DFT results

- Mg2ZnS3 (Cmc21): r²SCAN net magnetic moment 0.00 μB per formula unit
- LiOH·H2O (C2/m): r²SCAN net moment per formula unit 0.00 μB
- ULi2O3 (C2/m): PBEsol (remark: another spin order may be lower) total spin moment per formula unit 2.00 μB
- Ni3Fe3C2 (C2): PBE (remark: another spin order may be lower) total spin moment 6.10 μB/formula unit
- NiFe2Se4 (Cm): r²SCAN net magnetic moment 1.73 μB/formula unit
- Sn2Pt3 (Cmcm): r²SCAN total spin moment 0.00 μB/formula unit
- Li3SeF (Pm-3m): r²SCAN magnetic moment 0.00 μB per formula unit
- Ni(N2)(NO3)2 (Pc): r2SCAN+U+rVV10 (remark: the magnetic order is undecided) net magnetic moment 2.00 μB per formula unit
- Sc5SbSe5 (C2/m): r²SCAN magnetic moment per formula unit 0.00 μB
- TcSn4Ti14CeO40 (P-1): r²SCAN total magnetic moment 0.00 μB/formula unit
- CdMnS2 (P3m1): r2SCAN+rVV10 (remark: not the ground state) net moment 5.0 μB/formula unit
- VCrMnGe (F-43m): r²SCAN (remark: doubtful) net magnetic moment 2.0 μB/formula unit
- TaZnN2 (R-3m): r²SCAN total spin moment per formula unit 0.00 μB
- Rb2CrCl6 (I4/mmm): r2SCAN+rVV10 net moment m per formula unit 0.00 μB
- CsCu4TeSe2 (P4/nmm): r²SCAN total spin moment per formula unit 0.00 μB
- Ni3Mg2O5 (C2/m): r²SCAN magnetic moment 0.00 μB/formula unit
- InNiTlF6 (P312): PBEsol+SOC total magnetic moment per formula unit 2.00 μB
- Hf6Li3N8 (P-3m1): r²SCAN total magnetic moment 0.00 μB per formula unit
- Cd3Ni (P42/mnm): r²SCAN net moment per formula unit 0.00 μB
- RhGdH6 (R-3m): PBEsol (remark: another spin order may be lower) total spin moment 7.00 μB/formula unit
- GaMnGe (P4/nmm): r²SCAN magnetic moment 0.00 μB/formula unit
- LiV4O10 (Pm): r2SCAN+U total magnetization 0.00 μB per formula unit
- bismuth titanate (P-1): PBEsol net moment 0.00 μB/formula unit
- Co4Ti2GeAs (P4/mmm): r²SCAN net magnetic moment 5.00 μB per formula unit